First-principles data

Ta5Sb4 [#87] was studied in DFT (r2SCAN), where its states at the Fermi level equals 0.39 per eV per atom.
The (110) surface of La5As4S [I4/mmm] (12.1 Å film) was studied in DFT (r2SCAN), where its work function equals 3.04 eV.
Within r2SCAN+rVV10, Cu3(TeO3)2Br2 [C2/m] is found to have an elastic constant (C11) of 80.9 GPa, an elastic constant (C12) of 26.0 GPa, an elastic constant (C13) of 23.5 GPa, an elastic constant (C22) of 195 GPa, an elastic constant (C23) of 11.4 GPa and an elastic constant (C33) of 30.7 GPa.
Within DFT (r2SCAN), Ca5InAl5 [P-6m2] is found to have a plasma frequency of 2.93 eV, a rms Fermi velocity of 4.39 ×10⁵ m/s, a resistivity times mean free path of 26.7 ×10⁻¹⁶ Ω m², a lowest plasma frequency of 2.84 eV, a highest plasma frequency of 2.97 eV and a resistivity times mean free path along best axis of 26.3 ×10⁻¹⁶ Ω m².
Within r2SCAN+rVV10, C12H12AgK5N2O22S4 [#2] is found to have an electron mass (at 3° from a) of 10 m_e and an electron mass (at 4° from the normal to the ab plane) of 14 m_e.
the hexagonal NiAs(10-10)/M-LiTa3O8(110) interface was studied in r2SCAN+rVV10 (remark: this method failed a lab check: work of separation), where its work of separation equals 0.474 J/m².
Zr3Al [Pm-3m] was studied in r2SCAN+D3, where its magnetic moment equals 0.00 μB/atom.
Within DFT (r2SCAN), Fr2TlYF6 [Fm-3m] is found to have a volume of 22.8 Å³/atom.
a (010)-oriented ZnCd2S2Te surface [#44] (6.3 Å thin film) was studied in DFT (PBEsol), where its calculated band gap equals 1.00 eV.
Ti2S2SeTe [P3m1] was studied in rVV10, where its lowest optical phonon at the zone centre (negative if imaginary) equals 31.13 cm⁻¹.
Within DFT (r2SCAN), SnMnCa [#129] (at 300 kelvin) is found to have a cubic forces at classical thermal displacements percent of harmonic of 19, a four phonon percent of heat carrying phonons scattering of 7 and a tunnelling percent of conductivity of 2.
Within DFT (r2SCAN), InNb(PO4)2(SO4) [Cc] is found to have an electron mass (along c) of 2.7 m_e and an electron mass (along b) of 4.3 m_e.